VCrCs₂F₆ in C2/m / r2SCAN+U (remark: the magnetic order is undecided) / magnetic moment per formula unit 1.0 μB
AlAgPtCo in F4̄3m / PBEsol (remark: doubtful; another spin order may be lower) / magnetic moment per formula unit 0.75 μB